Task: estimate the r2SCAN+U+rVV10 shifted to the HSE06 gap result for NiPuBr6 [#12].
Answer: refractive index in the long-wavelength limit 2.17, optical dielectric constant 4.73, index of refraction n for 589 nm light 2.45, optical birefringence (λ → ∞) 0.224, double refraction for 589 nm light 0.497 and threshold energy for direct absorption of 1 per micrometer 1.90 eV

Task: estimate the r2SCAN+U shifted to the HSE06 gap result for Sr2LaWO6 [#12].
Answer: refractive index in the long-wavelength limit 2.13, optical dielectric constant 4.52, index of refraction n for 589 nm light 2.22, optical birefringence (λ → ∞) 0.060, double refraction for 589 nm light 0.097 and threshold energy for direct absorption of 1 per micrometer 2.66 eV

Q: What does r2SCAN+rVV10 shifted to the HSE06 gap give for C10H16N2O8 [#2]?
A: The refractive index in the long-wavelength limit is 1.67, the optical dielectric constant is 2.78, the index of refraction n for 589 nm light is 1.70, the optical birefringence (λ → ∞) is 0.374, the double refraction for 589 nm light is 0.419 and the Abbe no. is 30.

Q: What does r2SCAN shifted to the HSE06 gap give for Ac3Al2RhO9 [P-3m1]?
A: The refractive index in the long-wavelength limit is 2.09, the optical dielectric constant is 4.35, the index of refraction n for 589 nm light is 2.12, the optical birefringence (λ → ∞) is 0.006, the double refraction for 589 nm light is 0.008 and the Abbe no. is 41.

Q: What does r2SCAN+U+rVV10 shifted to the HSE06 gap give for Na6FeBr6Cl2 [#225]?
A: The refractive index in the long-wavelength limit is 1.71, the optical dielectric constant is 2.92, the index of refraction n for 589 nm light is 1.74, the Abbe no. is 35, the threshold energy for direct absorption of 1 per micrometer is 4.66 eV and the computed onset energy in excess of the band gap Eg is 0.77 eV.

Task: estimate the r2SCAN shifted to the HSE06 gap result for SrMnPuO6 [#163].
Answer: refractive index in the long-wavelength limit 2.18, optical dielectric constant 4.74, index of refraction n for 589 nm light 2.29, optical birefringence (λ → ∞) 0.284, double refraction for 589 nm light 0.350 and threshold energy for direct absorption of 1 per micrometer 2.65 eV

Task: estimate the r2SCAN+U shifted to the HSE06 gap result for AgCoPaO4 [#74].
Answer: refractive index in the long-wavelength limit 2.14, optical dielectric constant 4.59, index of refraction n for 589 nm light 2.22, optical birefringence (λ → ∞) 0.170, double refraction for 589 nm light 0.190 and Abbe no. 20

Q: What does r2SCAN shifted to the HSE06 gap give for CuInSnS4 [#74]?
A: The refractive index in the long-wavelength limit is 2.84, the optical dielectric constant is 8.04, the index of refraction n for 589 nm light is 3.08, the optical birefringence (λ → ∞) is 0.064, the double refraction for 589 nm light is 0.032 and the threshold energy for direct absorption of 1 per micrometer is 1.51 eV.

Task: estimate the r2SCAN+rVV10 shifted to the HSE06 gap result for C5H5Cl2N3 [#45].
Answer: refractive index in the long-wavelength limit 1.87, optical dielectric constant 3.50, index of refraction n for 589 nm light 1.94, optical birefringence (λ → ∞) 0.046, double refraction for 589 nm light 0.035 and Abbe no. 16

Task: estimate the r2SCAN shifted to the HSE06 gap result for Fr3Rb2IO6 [#12].
Answer: refractive index in the long-wavelength limit 1.81, optical dielectric constant 3.28, index of refraction n for 589 nm light 1.85, optical birefringence (λ → ∞) 0.022, double refraction for 589 nm light 0.028 and Abbe no. 31

Task: estimate the r2SCAN+rVV10 shifted to the HSE06 gap result for CsCdAlCl6 [P312].
Answer: refractive index in the long-wavelength limit 1.66, optical dielectric constant 2.75, index of refraction n for 589 nm light 1.68, optical birefringence (λ → ∞) 0.014, double refraction for 589 nm light 0.016 and Abbe no. 45

Q: What does r2SCAN+rVV10 shifted to the HSE06 gap give for RbKZn2Sb2 [#164]?
A: The refractive index in the long-wavelength limit is 2.97, the optical dielectric constant is 8.82, the index of refraction n for 589 nm light is 3.31, the optical birefringence (λ → ∞) is 1.005, the double refraction for 589 nm light is 1.124 and the threshold energy for direct absorption of 1 per micrometer is 1.36 eV.